{"formula": "Ti3BiH", "sg": "Pm-3m", "xc": "r2SCAN", "net magnetic moment [μB per atom]": 0.0}
{"formula": "Ag2CdVTe4", "sg": "I-42m", "case": "-1.5% uniaxial strain along [001], other dimensions held", "xc": "PBEsol", "net magnetic moment [μB per atom]": 0.1}
{"formula": "Ni9IrPt2", "sg": "P4/mmm, #123", "xc": "r2SCAN", "net magnetic moment [μB per atom]": 0.8}
{"formula": "CoPd3", "sg": "I4/mmm, #139", "xc": "r2SCAN", "net magnetic moment [μB per atom]": 0.8, "experiment": "CoPd3 (phase not stated): saturation moment per atom 0.84 μB"}
{"formula": "Li2HoYMg2W2N8", "sg": "P1, #1", "xc": "r2SCAN", "remark": "4f moments left out", "net magnetic moment [μB per atom]": 0.0}
{"formula": "Zr6ON", "sg": "R32", "xc": "r2SCAN", "net magnetic moment [μB per atom]": 0.0}
{"formula": "Ba14Cu2In4N7", "sg": "P2/m, #10", "xc": "r²SCAN+rVV10", "net magnetic moment [μB per atom]": 0.0}
{"formula": "MnC4H4O4·4H2O", "sg": "P-1, #2", "xc": "r²SCAN+U+rVV10", "net magnetic moment [μB per atom]": 0.2}
{"formula": "ordered Ga0.5Al0.5Sb", "sg": "P-4m2, #115", "xc": "r²SCAN+rVV10", "net magnetic moment [μB per atom]": 0.0}
{"formula": "Ti7V6", "sg": "R-3m, #166", "xc": "r2SCAN", "net magnetic moment [μB per atom]": 0.3}
{"formula": "Na2NpSnO6", "sg": "P2_1/c, #14", "xc": "r²SCAN+U", "net magnetic moment [μB per atom]": 0.0}
{"formula": "Rh2Ni3", "sg": "Immm, #71", "case": "under biaxial strain of -1.5% in the (100) plane", "xc": "PBEsol", "remark": "doubtful: two programs disagree under PBEsol", "net magnetic moment [μB per atom]": 0.0}